Calculated properties

[r2SCAN meta-GGA] orthorhombic Ca6Cu2Ga (Immm, #71): V/N = 28.8 Å³ per atom
[r2SCAN+rVV10] cubic MoGe3P5 (P23, #195): crystal density = 5.19 g/cc, E_hull (compound itself excluded from the hull) = 90 meV atom⁻¹, atomisation energy per atom = 4.13 eV atom⁻¹, DOS(EF) = 0.18 per eV per atom
[r2SCAN meta-GGA] tetragonal DyRh2Ge2 (I4/mmm, #139): electronic DOS at the Fermi energy = 0.48 per eV per atom
[r2SCAN shifted to the HSE06 gap] Al2SeO6 (Pnnm): refractive index na at 589 nm = 1.79, refractive index n along [010] at λ = 589 nm = 1.88, nc(589 nm) = 1.85
[r2SCAN+rVV10 with HSE06 band edges] HfZrO4 (001) [P2_1] [ferroelectric hafnia (100)]/Ca2Si (001) [Pnma] heterostructure: valence band offset Ev(film) − Ev(substrate) = -4.80 eV, conduction band offset Ec(film) − Ec(substrate) = 0.239 eV
[r2SCAN meta-GGA] rhombohedral BaHf4(PO4)6 (R-3, #148), calculated at 300 K: 100 × F_cubic/F_harmonic at classical thermal displacements = 12
[r2SCAN meta-GGA] rhombohedral BaNi12P6 (R-3m, #166): main component Vzz of the EFG tensor at Ba = 1.65 ×10²¹ V/m², (Vxx − Vyy)/Vzz at the Ba site = 0.00, Ba quadrupolar coupling magnitude = 9.42 MHz, frequency of the uppermost Ba NQR line = 4.71 MHz, main component Vzz of the EFG tensor at P = 1.17 ×10²¹ V/m², (Vxx − Vyy)/Vzz at the P site = 0.61
[r2SCAN meta-GGA] tetragonal HfPd14Zn (P4/mmm, #123): bare intraband plasma frequency ħω_p = 4.31 eV, lowest unscreened intraband plasma energy over electric-field directions = 3.89 eV, quasi-static Q_LSPR (−ε1/ε2) at 633 nm = 0.50, solar absorptivity of the opaque material = 33 %, visible light transmittance of a 10 nm film = 23 %, width of the photon-energy range with hyperbolic dispersion = 0.00 eV
[r2SCAN meta-GGA] amorphous Co75Y20W5 (remark: a learned potential made the glass): mass per unit volume = 7.908 g/cc, formation energy relative to the pure elements = 0.069 eV atom⁻¹
[r2SCAN+rVV10 with HSE06 band edges] NaMgF3 (001) [Pnma]/SrMnO3 (110) [Pm-3m] heterostructure, lattice match 2: valence band offset Ev(film) − Ev(substrate) = -3.13 eV, conduction band offset Ec(film) − Ec(substrate) = 4.53 eV
[DFT-LDA] cubic Au3PS4 (P-43m, #215): near-Fermi-level density of states (DOS, window half-width ≈ 0.2 eV) = 0.149 states/eV per atom
[PET-OMAD-S (machine-learned potential)] tetragonal BeAg2PbS4 (I-4, #82) (remark: without LO-TO splitting): highest optical phonon frequency at Γ = 514 cm^-1